formula; symmetry; theory; remark; result
YGa3N4; I-42m; PET-OMAD-S (machine-learned potential); -; cell volume V (Z = 2) 204.8 Å³
AlBN₂; P-4m2, no. 115; r2SCAN meta-GGA; -; "conventional cell volume 32.27 Å³; number of atoms in the cell 4"
SrCdPF; P4/nmm, no. 129; WC; -; "conventional cell volume 155.7 Å³; number of atoms in the cell 8"
HfIrCu; Cmcm; GGA-PBEsol; -; "unit cell volume 189.6 Å³; number of formula units Z 4; volume per atom 15.80 Å³"
Sn₅MgO₆; P4mm, no. 99; PBE+D3(BJ); -; "unit cell volume 208.0 Å³; number of atoms in the cell 12"
Ti₃Ru; Fm-3m, no. 225; LAK; doubtful: the cells may be in different spin or electronic states, so their differences needn't come from the stated change; volume of the conventional unit cell (Z = 4) 258.3 Å³
Zr₇Co₆; R-3m, no. 166; RPBE; -; "cell volume V (hexagonal axes, 39 atoms) 654.7 Å³; volume per atom 16.79 Å³"
strontium aluminate; Fd-3m, no. 227; r2SCAN meta-GGA; -; "volume of the unit cell 648.8 Å³; number of atoms in the cell 56"
(HClO)₂(Cl₂); P2₁/c, no. 14; r2SCAN+D4; -; "unit cell volume (16 atoms) 321.4 Å³; volume per atom 20.09 Å³"
Ga2AlAsSb2; I-4m2; DFT-LDA; -; "unit cell volume 251.4 Å³; number of atoms in the cell 12"
double perovskite Ba₂MnMoO₆; -; r2SCAN meta-GGA; -; "unit cell volume 548.7 Å³; number of atoms in the cell 40; volume per atom 13.72 Å³"
BaSrZnGe; Amm2, no. 38; GGA-PBEsol; -; unit cell volume (Z = 2) 248.0 Å³
Y₆SnP₂Se₃; C2/m, no. 12; r2SCAN meta-GGA; -; volume of the unit cell (24 atoms) 594.2 Å³
Pt₅Cu₂Al₇; Cmmm, no. 65; PET-OMat-S (machine-learned potential); -; "unit-cell volume 401.8 Å³; number of formula units Z 2"
L10 MnPd; -; PET-OMat-S (machine-learned potential); not the ground state; "cell volume 30.36 Å³; number of atoms in the cell 2"
TiMoSe₂S₂; P-6m2, no. 187; PBE+D3(BJ); -; volume of the conventional unit cell (6 atoms) 113.9 Å³
Ti₂WAl; P4/mmm, no. 123; r2SCAN-L; -; "cell volume 64.40 Å³; number of formula units Z 1"
Mg₃HgZn₄S₈; P3m1, no. 156; GGA-PBEsol; -; cell volume V (16 atoms) 338.8 Å³
Er₄Mn₃Sn₈; Pmm2, no. 25; GGA-PBE; -; "cell volume V 363.0 Å³; number of formula units Z 1"
D022 titanium trialuminide; -; vdW-DF3-opt2; -; "unit-cell volume 125.8 Å³; number of atoms in the cell 8"
Lu2FeB2C2; Ibam; GGA-PBE; -; volume of the conventional unit cell (28 atoms) 372.1 Å³
Mg₃AuCu₂; P-3m1, no. 164; rSCAN; -; unit cell volume (6 atoms) 96.39 Å³
HgZnSTe; R3m, no. 160; DFT-LDA; -; "unit cell volume (hexagonal axes) 309.6 Å³; number of atoms in the cell 12"
Cs₃LiGe₄; Pnma, no. 62; r2SCAN meta-GGA; -; "volume of the conventional unit cell 1135 Å³; number of formula units Z 4; volume per atom 35.46 Å³"